DFT results

## VSnS4 (P2/c, no. 13), 2D slab, thickness of 2 layers
PBEsol+DMFT results
electronic heat capacity coefficient γ: 37.422 mJ/(mol K²)

## Mn3Si2Te6 (P-31c, no. 163)
r²SCAN+rVV10 results
vibrational entropy (50 K): 73 J/(mol K)
vibrational entropy (100 K): 184 J/(mol K)
vibrational entropy (200 K): 338 J/(mol K)
vibrational entropy (298 K): 438 J/(mol K)
vibrational entropy (600 K): 624 J/(mol K)
vibrational entropy (1000 K): 762 J/(mol K)

## ScNb3Fe8 (R3m)
r2SCAN meta-GGA results
energy above hull: 8 meV/atom
cohesive energy: 5.11 eV/atom
states at Fermi level: 0.79 per eV per atom
unenhanced Sommerfeld coefficient: 22.3 mJ/(mol K²)
density: 7.69 g/cm³

## CdIn2Se4 (I-42m, no. 121)
r²SCAN+rVV10 results
isochoric heat capacity (50 K): 72.8 J/(mol K)
isochoric heat capacity (100 K): 126.7 J/(mol K)
isochoric heat capacity (200 K): 159.6 J/(mol K)
isochoric heat capacity (298 K): 167.3 J/(mol K)
isochoric heat capacity (600 K): 172.9 J/(mol K)
isochoric heat capacity (1000 K): 173.6 J/(mol K)

## BaNi2P2 (I4/mmm, no. 139), biaxially strained by +3.6% in the (001) plane
PBEsol+DMFT results
electronic heat capacity coefficient γ: 9.025 mJ/(mol K²)

## La12Ir6In (Im-3, no. 204)
r2SCAN meta-GGA results
energy above hull: 63 meV/atom
cohesive energy: 5.50 eV/atom
states at Fermi level: 0.77 per eV per atom
unenhanced Sommerfeld coefficient: 34.4 mJ/(mol K²)
density: 8.55 g/cm³
formation energy with spin-orbit coupling: -0.622 eV/atom

## Pt5CuZn6 (Cmmm, no. 65)
r2SCAN meta-GGA results
energy above hull: 6 meV/atom
cohesive energy: 3.98 eV/atom
states at Fermi level: 0.23 per eV per atom
unenhanced Sommerfeld coefficient: 6.4 mJ/(mol K²)
density: 14.21 g/cm³
formation energy with spin-orbit coupling: -0.521 eV/atom

## CoNi (R-3m), (0001) surface, 8.0 Å film
PBEsol+DMFT results
electronic heat capacity coefficient γ: 46.18 mJ/(mol K²)

## ScZr2In3 (Cmmm, no. 65)
r2SCAN meta-GGA results
energy above hull: 13 meV/atom
cohesive energy: 4.23 eV/atom
states at Fermi level: 0.52 per eV per atom
unenhanced Sommerfeld coefficient: 7.38 mJ/(mol K²)
density: 7.18 g/cm³

## LiRhSn4 (I4/mcm, no. 140)
r2SCAN meta-GGA results
energy above hull: 0.0 meV/atom
cohesive energy: 3.67 eV/atom
states at Fermi level: 0.20 per eV per atom
unenhanced Sommerfeld coefficient: 2.88 mJ/(mol K²)
density: 7.73 g/cm³
formation energy with spin-orbit coupling: -0.319 eV/atom

## a-Ti0.82Bi0.18Ox
r²SCAN+rVV10 results
remark: a learned potential made the glass
vibrational entropy at 300 K: 2.27 k_B per atom
zero-point energy: 70.4 meV/atom

## SrPdSb (P-6m2, no. 187)
r²SCAN+rVV10 results
energy above hull: 0.0 meV/atom
cohesive energy: 4.06 eV/atom
states at Fermi level: 0.49 per eV per atom
unenhanced Sommerfeld coefficient: 3.45 mJ/(mol K²)
density: 6.53 g/cm³
formation energy with spin-orbit coupling: -0.997 eV/atom

## La2Co4AlGe3 (P-4m2, no. 115)
r2SCAN meta-GGA results
energy above hull: 131 meV/atom
cohesive energy: 4.63 eV/atom
states at Fermi level: 0.66 per eV per atom
unenhanced Sommerfeld coefficient: 15.6 mJ/(mol K²)
density: 7.29 g/cm³

## ScTaMn4 (R3m)
r2SCAN meta-GGA results
energy above hull: 83 meV/atom
cohesive energy: 4.18 eV/atom
states at Fermi level: 0.55 per eV per atom
unenhanced Sommerfeld coefficient: 7.74 mJ/(mol K²)
density: 8.30 g/cm³
formation energy with spin-orbit coupling: -0.037 eV/atom

## MgFeIr (Cmcm, no. 63)
r²SCAN, harmonic results
ratio of the lowest phonon gap's upper edge to its lower (1 if there is no gap) by r2SCAN: 1
zero-point energy by r2SCAN: 34.8 meV per atom
vibrational entropy at 298 K by r2SCAN: 91.8 J/(mol K)

## Li3P (Pm-3n, no. 223)
r²SCAN+rVV10, quasi-harmonic to first order, at constant pressure, with the electrons' part, if any results
heat capacity at constant pressure at 300 K by r2SCAN: 87.2 J/(mol K)